Within r2SCAN with HSE06 band edges, Li on Zn's site in ZnBeSi2N4 (I-4) (remark: further charges may be stable) is found to have a zero-phonon energy for electron capture at a centre of charge 0 of 3.76 eV, a Franck–Condon relaxation energy on electron trapping by the 0 charge state of 0.79 eV, a ⟨ħω⟩ (e⁻ capture, initial q = 0) of 87 meV, a HR factor S, lower limit (e⁻ capture, charge state 0) of 9.1, a classical CC-diagram barrier to nonradiative electron trapping by a defect of charge 0 of 2.77 eV and an emission maximum assuming radiative electron capture by a center of charge 0 of 2.96 eV.
Within r2SCAN with HSE06 band edges, N<sub>S</sub> in AgHg<sub>2</sub>GaS<sub>4</sub> (I-42m, no. 121) is found to have a zero-phonon energy for electron capture at a centre of charge 0 of 0.69 eV, a Franck–Condon relaxation energy on electron trapping by the 0 charge state of 0.19 eV, an emission maximum assuming radiative electron capture by a center of charge 0 of 0.50 eV and an emission FWHM at room temperature for electron capture in charge state 0 of 0.23 eV.
Within DFT-HSE06, Na<sub>i</sub> in cubic scandium sesquioxide (remark: further charges may be stable) is found to have a zero-phonon transition energy for hole capture by the q = 0 defect of 5.11 eV, a d<sub>FC</sub> (hole capture, initial charge state 0) of 1.10 eV, a mean phonon energy of the q → q + 1 hole-capture transition with q = 0 of 61 meV, a Huang–Rhys factor S (lower bound, hole capture, q = 0) of 18.1, a classical hole capture barrier (q = 0) of 3.64 eV and a free-to-bound emission peak (radiative hole capture, initial q = 0) of 4.01 eV.
Within r2SCAN with HSE06 band edges, v<sub>Li</sub> in Li<sub>4</sub>Ca<sub>2</sub>MgSi<sub>2</sub>N<sub>6</sub> (C2/m, no. 12) (remark: further charges may be stable) is found to have a zero-phonon energy for electron capture at a centre of charge 0 of 3.83 eV, a Franck–Condon relaxation energy on electron trapping by the 0 charge state of 0.81 eV, a ⟨ħω⟩ (e⁻ capture, initial q = 0) of 72 meV, a HR factor S, lower limit (e⁻ capture, charge state 0) of 11.4, a classical CC-diagram barrier to nonradiative electron trapping by a defect of charge 0 of 2.79 eV and an emission maximum assuming radiative electron capture by a center of charge 0 of 3.01 eV.
Within r2SCAN+rVV10 with HSE06 band edges, C on O's site in O1-NiO2 (P-3m1) (remark: further charges may be stable) is found to have a zero-phonon transition energy for hole capture by the q = -1 defect of 1.80 eV, a d<sub>FC</sub> (hole capture, initial charge state -1) of 0.21 eV, a mean phonon energy of the q → q + 1 hole-capture transition with q = -1 of 62 meV, a Huang–Rhys factor S (lower bound, hole capture, q = -1) of 3.3, a classical hole capture barrier (q = -1) of 3.11 eV and a free-to-bound emission peak (radiative hole capture, initial q = -1) of 1.60 eV.
Within r2SCAN with HSE06 band edges, v<sub>O</sub> in Ba<sub>3</sub>GeO<sub>5</sub> (I4/mcm, no. 140) (4c (0, 0, 0)) (remark: further charges may be stable; The perfect crystal gains by a distortion that a defect or a carrier set off in another calculation, so it is probably unstable at 0 K, and these numbers are for the undistorted form) is found to have a zero-phonon transition energy for hole capture by the q = +1 defect of 2.74 eV, a d<sub>FC</sub> (hole capture, initial charge state +1) of 0.81 eV, a mean phonon energy of the q → q + 1 hole-capture transition with q = +1 of 38 meV, a Huang–Rhys factor S (lower bound, hole capture, q = +1) of 21.3, a classical hole capture barrier (q = +1) of 1.14 eV and a free-to-bound emission peak (radiative hole capture, initial q = +1) of 1.92 eV.
Within r2SCAN+rVV10 with HSE06 band edges, v<sub>O</sub> in benchrotrene (P2<sub>1</sub>/m, no. 11) (4f position, fractional coordinates 0.43, 0.06, 0.28) is found to have a zero-phonon transition energy for hole capture by the q = -1 defect of 3.72 eV, a d<sub>FC</sub> (hole capture, initial charge state -1) of 0.94 eV, a mean phonon energy of the q → q + 1 hole-capture transition with q = -1 of 64 meV, a classical hole capture barrier (q = -1) of 2.04 eV, a free-to-bound emission peak (radiative hole capture, initial q = -1) of 2.78 eV and an emission bandwidth at room temperature for hole capture by a center of charge -1 of 0.63 eV.
Within r2SCAN with HSE06 band edges, v<sub>O</sub> in Ba<sub>2</sub>CaUO<sub>6</sub> (C2/m, no. 12) (Wyckoff position 8j (0.04, 0.26, 0.31)) (remark: further charges may be stable) is found to have a zero-phonon transition energy for hole capture by the q = +1 defect of 2.35 eV, a d<sub>FC</sub> (hole capture, initial charge state +1) of 0.76 eV, a mean phonon energy of the q → q + 1 hole-capture transition with q = +1 of 66 meV, a Huang–Rhys factor S (lower bound, hole capture, q = +1) of 11.5, a classical hole capture barrier (q = +1) of 0.84 eV and a free-to-bound emission peak (radiative hole capture, initial q = +1) of 1.60 eV.
Te<sub>Zn</sub> in ordered ZnTe<sub>0.5</sub>S<sub>0.5</sub> (Cm, no. 8) (position 2a, x/a = 0.23, y/b = 0, z/c = 0.75) was studied in r2SCAN with HSE06 band edges, where its zero-phonon transition energy for hole capture by the q = -1 defect equals 1.21 eV, its d<sub>FC</sub> (hole capture, initial charge state -1) equals 0.54 eV, its mean phonon energy of the q → q + 1 hole-capture transition with q = -1 equals 12 meV, its classical hole capture barrier (q = -1) equals 0.21 eV, its free-to-bound emission peak (radiative hole capture, initial q = -1) equals 0.67 eV and its emission bandwidth at room temperature for hole capture by a center of charge -1 equals 0.40 eV.
Within r2SCAN with HSE06 band edges, K<sub>Ba</sub> in barium tetrafluoroborate (C2/m, no. 12) (remark: further charges may be stable) is found to have a zero-phonon energy for electron capture at a centre of charge 0 of 7.78 eV, a Franck–Condon relaxation energy on electron trapping by the 0 charge state of 4.65 eV, a ⟨ħω⟩ (e⁻ capture, initial q = 0) of 28 meV, a HR factor S, lower limit (e⁻ capture, charge state 0) of 164.0, a classical CC-diagram barrier to nonradiative electron trapping by a defect of charge 0 of 0.53 eV and an emission maximum assuming radiative electron capture by a center of charge 0 of 3.13 eV.
Cl<sub>F</sub> in Ba(PF<sub>6</sub>)F (P-1, no. 2) (2i site at (0.28, 0.59, 0.59)) was studied in r2SCAN with HSE06 band edges (remark: further charges may be stable), where its zero-phonon energy for electron capture at a centre of charge +1 equals 6.83 eV, its Franck–Condon relaxation energy on electron trapping by the +1 charge state equals 2.28 eV, its ⟨ħω⟩ (e⁻ capture, initial q = +1) equals 45 meV, its HR factor S, lower limit (e⁻ capture, charge state +1) equals 50.7, its classical CC-diagram barrier to nonradiative electron trapping by a defect of charge +1 equals 2.27 eV and its emission maximum assuming radiative electron capture by a center of charge +1 equals 4.55 eV.
Within r2SCAN with HSE06 band edges, K<sub>Ba</sub> in Ba<sub>2</sub>Mg<sub>3</sub>F<sub>10</sub> (C2/m, no. 12) (4i site at (0.11, 0, 0.72)) (remark: further charges may be stable) is found to have a zero-phonon energy for electron capture at a centre of charge 0 of 6.96 eV, a Franck–Condon relaxation energy on electron trapping by the 0 charge state of 2.79 eV, a ⟨ħω⟩ (e⁻ capture, initial q = 0) of 52 meV, a HR factor S, lower limit (e⁻ capture, charge state 0) of 53.8, a classical CC-diagram barrier to nonradiative electron trapping by a defect of charge 0 of 1.56 eV and an emission maximum assuming radiative electron capture by a center of charge 0 of 4.17 eV.
Within r2SCAN with HSE06 band edges, vanadium substituting for Ti in brookite (titanium(IV) oxide) is found to have a zero-phonon transition energy for hole capture by the q = 0 defect of 2.41 eV, a d<sub>FC</sub> (hole capture, initial charge state 0) of 0.73 eV, a mean phonon energy of the q → q + 1 hole-capture transition with q = 0 of 79 meV, a Huang–Rhys factor S (lower bound, hole capture, q = 0) of 9.2 and a free-to-bound emission peak (radiative hole capture, initial q = 0) of 1.68 eV.
Within r2SCAN with HSE06 band edges, Sb<sub>Sn</sub> in Al<sub>4</sub>SnO<sub>7</sub> (Pmn2<sub>1</sub>, no. 31) (remark: further charges may be stable) is found to have a zero-phonon transition energy for hole capture by the q = 0 defect of 3.09 eV, a d<sub>FC</sub> (hole capture, initial charge state 0) of 1.71 eV, a mean phonon energy of the q → q + 1 hole-capture transition with q = 0 of 47 meV, a Huang–Rhys factor S (lower bound, hole capture, q = 0) of 36.2, a classical hole capture barrier (q = 0) of 0.28 eV and a free-to-bound emission peak (radiative hole capture, initial q = 0) of 1.39 eV.
Within r2SCAN with HSE06 band edges, v<sub>O</sub> in Y<sub>3</sub>ScO<sub>6</sub> (Cmc2<sub>1</sub>, no. 36) (Wyckoff 8b, (x, y, z) = (0.16, 0.01, 0.27)) is found to have a zero-phonon transition energy for hole capture by the q = +1 defect of 3.46 eV and a mean phonon energy of the q → q + 1 hole-capture transition with q = +1 of 46 meV.
Within DFT-HSE06, O<sub>i</sub> in ordered Hg<sub>0.5</sub>Cd<sub>0.5</sub>O (C2/m, no. 12) (remark: The perfect crystal gains by a distortion that a defect or a carrier set off in the larger supercell, so it is probably unstable at 0 K, and these numbers are for the undistorted form) is found to have a zero-phonon energy for electron capture at a centre of charge +1 of 1.60 eV, a Franck–Condon relaxation energy on electron trapping by the +1 charge state of 0.80 eV, a ⟨ħω⟩ (e⁻ capture, initial q = +1) of 99 meV, a classical CC-diagram barrier to nonradiative electron trapping by a defect of charge +1 of 0.20 eV, an emission maximum assuming radiative electron capture by a center of charge +1 of 0.80 eV and an emission FWHM at room temperature for electron capture in charge state +1 of 0.68 eV.
Within r2SCAN+rVV10 with HSE06 band edges, v<sub>Br</sub> in C<sub>21</sub>H<sub>14</sub>BrClN<sub>2</sub> (P-1, no. 2) (remark: further charges may be stable) is found to have a zero-phonon transition energy for hole capture by the q = -1 defect of 3.17 eV, a d<sub>FC</sub> (hole capture, initial charge state -1) of 0.61 eV, a mean phonon energy of the q → q + 1 hole-capture transition with q = -1 of 102 meV, a classical hole capture barrier (q = -1) of 2.72 eV, a free-to-bound emission peak (radiative hole capture, initial q = -1) of 2.57 eV and an emission bandwidth at room temperature for hole capture by a center of charge -1 of 0.60 eV.
Li on Mg's site in Mg4ZrN4 (P-1) (site 2i at 0.24 1.0 0.08) was studied in r2SCAN with HSE06 band edges (remark: further charges may be stable), where its zero-phonon energy for electron capture at a centre of charge 0 equals 1.71 eV, its Franck–Condon relaxation energy on electron trapping by the 0 charge state equals 0.59 eV, its ⟨ħω⟩ (e⁻ capture, initial q = 0) equals 63 meV, its HR factor S, lower limit (e⁻ capture, charge state 0) equals 9.4, its classical CC-diagram barrier to nonradiative electron trapping by a defect of charge 0 equals 0.53 eV and its emission maximum assuming radiative electron capture by a center of charge 0 equals 1.12 eV.
Within r2SCAN+rVV10 with HSE06 band edges, P vacancy in orthorhombic SiP (Cmc21) (site 4a at 0 0.11 0.35) is found to have a zero-phonon energy for electron capture at a centre of charge 0 of 1.14 eV, a Franck–Condon relaxation energy on electron trapping by the 0 charge state of 0.18 eV, a ⟨ħω⟩ (e⁻ capture, initial q = 0) of 40 meV, a HR factor S, lower limit (e⁻ capture, charge state 0) of 4.6, a classical CC-diagram barrier to nonradiative electron trapping by a defect of charge 0 of 1.26 eV and an emission maximum assuming radiative electron capture by a center of charge 0 of 0.96 eV.
Be<sub>i</sub> in ZnBeSe<sub>2</sub> (I-42d, no. 122) was studied in r2SCAN with HSE06 band edges (remark: further charges may be stable), where its zero-phonon transition energy for hole capture by the q = 0 defect equals 2.30 eV, its d<sub>FC</sub> (hole capture, initial charge state 0) equals 0.85 eV, its mean phonon energy of the q → q + 1 hole-capture transition with q = 0 equals 28 meV, its Huang–Rhys factor S (lower bound, hole capture, q = 0) equals 30.2, its classical hole capture barrier (q = 0) equals 0.62 eV and its free-to-bound emission peak (radiative hole capture, initial q = 0) equals 1.45 eV.
S<sub>i</sub> in Cd<sub>5</sub>OS<sub>4</sub> (I-4m2, no. 119) was studied in r2SCAN with HSE06 band edges, where its zero-phonon transition energy for hole capture by the q = 0 defect equals 1.01 eV and its classical hole capture barrier (q = 0) equals 0.06 eV.
Within r2SCAN with HSE06 band edges, C on Zr's site in HfZrO4 (Cmmm) is found to have a zero-phonon energy for electron capture at a centre of charge +4 of 4.29 eV, a Franck–Condon relaxation energy on electron trapping by the +4 charge state of 3.32 eV, a ⟨ħω⟩ (e⁻ capture, initial q = +4) of 36 meV, a HR factor S, lower limit (e⁻ capture, charge state +4) of 92.4 and a classical CC-diagram barrier to nonradiative electron trapping by a defect of charge +4 of 0.07 eV.
Se<sub>i</sub> in Er<sub>2</sub>MgSe<sub>4</sub> spinel was studied in r2SCAN+rVV10 with HSE06 band edges, where its zero-phonon energy for electron capture at a centre of charge +1 equals 1.76 eV, its Franck–Condon relaxation energy on electron trapping by the +1 charge state equals 0.38 eV, its ⟨ħω⟩ (e⁻ capture, initial q = +1) equals 20 meV, its HR factor S, lower limit (e⁻ capture, charge state +1) equals 18.9, its classical CC-diagram barrier to nonradiative electron trapping by a defect of charge +1 equals 1.24 eV and its emission maximum assuming radiative electron capture by a center of charge +1 equals 1.38 eV.
Ni on Ta's site in Sr2InTaO6 (P21/c) was studied in r2SCAN with HSE06 band edges, where its zero-phonon transition energy for hole capture by the q = -3 defect equals 3.04 eV, its d<sub>FC</sub> (hole capture, initial charge state -3) equals 0.97 eV, its mean phonon energy of the q → q + 1 hole-capture transition with q = -3 equals 61 meV, its Huang–Rhys factor S (lower bound, hole capture, q = -3) equals 16.0, its classical hole capture barrier (q = -3) equals 1.11 eV and its free-to-bound emission peak (radiative hole capture, initial q = -3) equals 2.07 eV.